Computed values

Ruddlesden-Popper ZrBa2O4 in No. 139 was studied in r²SCAN, where its specific heat c at T = 300 K equals 0.355 J g⁻¹ K⁻¹.

Within r²SCAN+rVV10, Ga2TeS2 in No. 109 is found to have a specific heat c at T = 300 K of 0.344 J g⁻¹ K⁻¹.

Within r²SCAN, Zn2MnBa2As2O2 in No. 139 is found to have a specific heat c at T = 300 K of 0.335 J g⁻¹ K⁻¹.

breathing pyrochlore Cr4InCuSe8 was studied in r²SCAN, where its specific heat c at T = 300 K equals 0.325 J g⁻¹ K⁻¹.

CdZn3Te4 in P-43m was studied in r²SCAN+rVV10, where its specific heat c at T = 300 K equals 0.237 J g⁻¹ K⁻¹.

zincblende gallium antimonide in No. 216 was studied in r²SCAN+rVV10, where its specific heat c at T = 300 K equals 0.249 J g⁻¹ K⁻¹.

Within r²SCAN+U, WZrO4 in No. 141 is found to have a specific heat c at T = 300 K of 0.336 J g⁻¹ K⁻¹.

Within r²SCAN, cubic scandium oxide in No. 206 is found to have a specific heat c at T = 300 K of 0.693 J g⁻¹ K⁻¹.

Within r²SCAN, ordered BeTe0.5Se0.5 in No. 122 is found to have a specific heat c at T = 300 K of 0.366 J g⁻¹ K⁻¹.

Within r²SCAN+U, VSc3O6 in No. 148 is found to have a specific heat c at T = 300 K of 0.683 J g⁻¹ K⁻¹.

Within r²SCAN, ordered Ge0.75Si0.25 in No. 115 is found to have a specific heat c at T = 300 K of 0.363 J g⁻¹ K⁻¹.

Within r²SCAN, eulytine (bismuth orthosilicate) is found to have a specific heat c at T = 300 K of 0.310 J g⁻¹ K⁻¹.